crystal, space group, method, bulk modulus B [GPa]
ZrNiGe2, P4/nmm, DFT-PBEsol, 135